With r²SCAN, we obtain for Tb3CuSnS7 in P6_3 a powder SHG coefficient of 4.28 pm/V, a maximum SHG coefficient d for parallel pump and harmonic polarizations of 5.53 pm/V and a Miller's delta of 0.019 pm/V. With r²SCAN, we obtain for GaAl2P3 in Cc a powder SHG coefficient of 19.9 pm/V, a maximum SHG coefficient d for parallel pump and harmonic polarizations of 27.9 pm/V and a Miller's delta of 0.059 pm/V. Calculations on CsH2PO4 in P21 with r²SCAN yield a powder SHG coefficient of 0.19 pm/V, a maximum SHG coefficient d for parallel pump and harmonic polarizations of 0.32 pm/V and a Miller's delta of 0.083 pm/V. With r²SCAN, we obtain for Al2SnO(BO3)2 in R32 a powder SHG coefficient of 2.13 pm/V, a maximum SHG coefficient d for parallel pump and harmonic polarizations of 3.08 pm/V and a Miller's delta of 0.313 pm/V. With r²SCAN, we obtain for ordered PbZr0.5Ti0.5O3 in P4mm a powder SHG coefficient of 11.0 pm/V, a maximum SHG coefficient d for parallel pump and harmonic polarizations of 12.9 pm/V and a Miller's delta of 0.101 pm/V. Calculations on CuAuIn2S4 in Fmm2 with r²SCAN yield a powder SHG coefficient of 28.6 pm/V, a maximum SHG coefficient d for parallel pump and harmonic polarizations of 41.7 pm/V and a Miller's delta of 0.100 pm/V. Calculations on BaCa2In6O12 in P-6 with r²SCAN yield a powder SHG coefficient of 0.50 pm/V, a maximum SHG coefficient d for parallel pump and harmonic polarizations of 0.72 pm/V and a Miller's delta of 0.015 pm/V. With r²SCAN, we obtain for AgCuAl2Te4 in I-4 a powder SHG coefficient of 36.9 pm/V, a maximum SHG coefficient d for parallel pump and harmonic polarizations of 50.5 pm/V and a Miller's delta of 0.100 pm/V.